Simulation summary

Crystal, Space group, Functional, Remark, Result
tetragonal V5Si4, P41212, r²SCAN, -, volume of the unit cell (Z = 4) 475.2 Å³
monoclinic Sn3Te2I2, C2/m, PET-OMAD-S (machine-learned potential), -, unit cell volume 504.4 Å³; number of formula units Z 2
cubic ScCoRuSi, F-43m, r²SCAN, -, cell volume (Z = 4) 210.1 Å³
hexagonal Tb3CoGaS7, P63, PBE, -, unit cell volume (Z = 2) 489.1 Å³; volume per atom 20.38 Å³
orthorhombic Co2VO4(AsO4), Amm2, r2SCAN+U, -, unit cell volume 277.9 Å³; number of atoms in the cell 24; volume per atom 11.58 Å³
rock-salt LaS, Fm-3m, SCAN, -, unit cell volume (8 atoms) 203.9 Å³
cubic Pd3Bi2S2, I213, r²SCAN, -, unit cell volume 590.2 Å³; number of formula units Z 4
monoclinic BaZnOSe, Pm, SevenNet-l3i5 (machine-learned potential), -, conventional cell volume 372.8 Å³; number of atoms in the cell 16
CrCu2, Pnma, PBEsol, not the ground state; doubtful, unit cell volume (12 atoms) 136.3 Å³; volume per atom 11.36 Å³
monoclinic Ga2B3N3As2, Cm, MACE-MPA-0 (machine-learned potential), -, conventional cell volume (Z = 2) 225.3 Å³
tetragonal TiRhCu2, I4/mmm, PET-OMAD-S (machine-learned potential), -, unit cell volume (8 atoms) 102.3 Å³
trigonal Ga4TeSe2S, P3m1, SevenNet-l3i5+D3(BJ) (machine-learned potential), -, unit-cell volume 204.3 Å³; number of atoms in the cell 8; volume per atom 25.54 Å³
MgO, F-43m, LDA, -, conventional cell volume 92.60 Å³; number of formula units Z 4
hexagonal Si2GeC, P63mc, SevenNet-0 (machine-learned potential), doubtful: it relaxed to a cell whose proportions differ from the given one's by over 8%, volume of the conventional unit cell (Z = 2) 118.1 Å³
MgAlBO4, Pnma, HSE06, -, unit-cell volume 241.6 Å³; number of atoms in the cell 28; volume per atom 8.630 Å³
rhombohedral GaAl3PSb3, R3m, r2SCAN+SOC, -, unit cell volume (hexagonal axes) 651.1 Å³; number of atoms in the cell 24
Cs2HgSn3S8, P212121, PBE0, -, cell volume (56 atoms) 1901 Å³
TaW17TcS35, Cm, r2SCAN+rVV10, -, cell volume V (108 atoms) 1946 Å³
cubic Ba2GdPuO6, Fm-3m, r2SCAN+U, -, volume of the unit cell (Z = 4) 672.8 Å³
TaAgCuAl, P4mm, PBE, -, unit cell volume 62.44 Å³; number of formula units Z 1
Sc3In3BN7, R3m, PBEsol, -, "volume of the unit cell (hexagonal axes, Z = 3) 460.0 Å³"
tetragonal YAu2Al2, I4/mmm, optB88-vdW, -, cell volume V 201.9 Å³; number of formula units Z 2
Li12As2BiP, Imm2, PBEsol, -, unit cell volume (Z = 2) 528.7 Å³
monoclinic ScTa3N6, C2/m, r²SCAN, -, cell volume (Z = 4) 540.4 Å³